Simulation summary

Calculations on YMgSn2 [I-42m] with r²SCAN yield a unit cell volume (32 atoms) of 800.0 Å³. With LDA, we obtain for stannite ZnCu₂GeSe₄ [I4̄2m, tetragonal] a conventional cell volume of 331.2 Å³ and a number of formula units Z of 2. Calculations on Ti₂BiLaO₆ [P4/mmm, tetragonal] with PET-OMat-S (machine-learned potential) yield a unit cell volume (Z = 1) of 125.5 Å³. Calculations on NaAuZn2Sn [I4mm] with r²SCAN yield a unit cell volume of 205.9 Å³ and a number of formula units Z of 2. Calculations on Hf₂CBi₂ [R3̄m, rhombohedral] with vdW-DF-cx yield a unit cell volume (hexagonal axes, Z = 3) of 324.1 Å³. With PBEsol, we obtain for Nb₂Zr₄CN₅ [Pm, monoclinic] a unit cell volume (Z = 1) of 137.6 Å³. Calculations on Pb₂TlS₂Br [C2/m, monoclinic] with r2SCAN+rVV10 yield a volume of the conventional unit cell of 679.2 Å³, a number of atoms in the cell of 24 and a volume per atom of 28.30 Å³. Calculations on Cu₉Mg₂Ho [P6₃/mmc, hexagonal] with r²SCAN yield a unit cell volume (24 atoms) of 339.6 Å³.